DFT results

| formula | symmetry | theory | minimum ruthenium–silicon bond distance d_min [angstrom] | minimum ruthenium–zinc bond distance d_min [angstrom] | minimum zirconium–silicon bond distance d_min [angstrom] |
|---|---|---|---|---|---|
| Zr2Ru5ZnSi2 | P4/mbm | r2SCAN | 2.33 | 2.65 | 2.71 |